Calculated properties

At the r2SCAN level, monoclinic La₂Co₂Al [#15] shows a mean Bader effective charge Q_B of La of 1.12 e, a mean Bader effective charge Q_B of Co of -1.19 e and a mean Bader effective charge Q_B of Al of 0.14 e.
According to r2SCAN, MoSeI [F-43m] has a mean Bader effective charge Q_B of Mo of 0.96 e, a mean Bader effective charge Q_B of Se of -0.56 e and a mean Bader effective charge Q_B of I of -0.40 e.
According to r2SCAN, orthorhombic NaPd₃Ge₂ [#74] has a mean Bader effective charge Q_B of Na of 0.84 e, a mean Bader effective charge Q_B of Pd of -0.42 e and a mean Bader effective charge Q_B of Ge of 0.21 e.
At the r2SCAN level, monoclinic NaEu₃Ti₄O₁₂ [#6] shows a mean Bader effective charge Q_B of Na of 0.89 e, a mean Bader effective charge Q_B of Eu of 1.82 e, a mean Bader effective charge Q_B of Ti of 2.32 e and a mean Bader effective charge Q_B of O of -1.30 e.